First-principles data

compound; symmetry; case; functional; remark; result
CrTi2NbN4; I-4m2, #119; -; PBEsol+DMFT; -; "largest persistent d-electron local moment in the paramagnet 2.459 Bohr magnetons; max. d-shell μ_inst 2.851 Bohr magnetons"
V3C2N; Immm, #71; +0.5% (001) biaxial strain; PBEsol+DMFT; -; "largest persistent d-electron local moment in the paramagnet 0.182 Bohr magnetons; max. d-shell μ_inst 1.746 Bohr magnetons; quasiparticle mass enhancement 1/Z 1.287"
TaCr2AlC2; P63/mmc, #194; -; PBEsol+DMFT; -; "largest persistent d-electron local moment in the paramagnet 0.979 Bohr magnetons; max. d-shell μ_inst 2.166 Bohr magnetons; quasiparticle mass enhancement 1/Z 2.033"
MgCrMoO6; Cm, #8; -; PBEsol+DMFT; -; "largest persistent d-electron local moment in the paramagnet 1.837 Bohr magnetons; max. d-shell μ_inst 2.262 Bohr magnetons"
TiMnCo4Pb2; P4/nmm, #129; using the TiMnCo4Sn2 cell parameters; PBEsol+DMFT; -; "largest persistent d-electron local moment in the paramagnet 3.537 Bohr magnetons; max. d-shell μ_inst 3.687 Bohr magnetons"
Fe3Al5; Cmmm; -; PBEsol+DMFT; -; "largest persistent d-electron local moment in the paramagnet 0.494 Bohr magnetons; max. d-shell μ_inst 1.735 Bohr magnetons; quasiparticle mass enhancement 1/Z 1.673"
CoNi3; R-3m, #166; -; PBEsol+DMFT; -; "largest persistent d-electron local moment in the paramagnet 1.412 Bohr magnetons; max. d-shell μ_inst 1.794 Bohr magnetons; quasiparticle mass enhancement 1/Z 3.112"
V5Ru4Ir; P4/mmm, #123; -; PBEsol+DMFT; -; "largest persistent d-electron local moment in the paramagnet 0.478 Bohr magnetons; max. d-shell μ_inst 1.931 Bohr magnetons; quasiparticle mass enhancement 1/Z 1.336"
Cr2Hf2C3; R3m, #160; -; PBEsol+DMFT; -; "largest persistent d-electron local moment in the paramagnet 0.329 Bohr magnetons; max. d-shell μ_inst 1.966 Bohr magnetons"
MgV2O4; I41/amd, #141; manganese atom occupying a magnesium lattice site, 1/4 substitution; PBEsol+DMFT; not the ground state; "largest persistent d-electron local moment in the paramagnet 4.806 Bohr magnetons; max. d-shell μ_inst 4.827 Bohr magnetons"
CoNi5; Cmmm, #65; -; PBEsol+DMFT; -; "largest persistent d-electron local moment in the paramagnet 1.321 Bohr magnetons; max. d-shell μ_inst 1.764 Bohr magnetons; quasiparticle mass enhancement 1/Z 2.567"
TiMnTe4; P-3m1; -; PBEsol+DMFT; -; "largest persistent d-electron local moment in the paramagnet 3.095 Bohr magnetons; max. d-shell μ_inst 3.329 Bohr magnetons"
3R-NbS2; -; +1% (0001) biaxial strain; PBEsol+DMFT; -; "largest persistent d-electron local moment in the paramagnet 0.273 Bohr magnetons; max. d-shell μ_inst 1.691 Bohr magnetons; quasiparticle mass enhancement 1/Z 1.202"
Ti3Ru; Immm, #71; -2% (001) biaxial strain; PBEsol+DMFT; -; "largest persistent d-electron local moment in the paramagnet 0.180 Bohr magnetons; max. d-shell μ_inst 1.649 Bohr magnetons; quasiparticle mass enhancement 1/Z 1.186"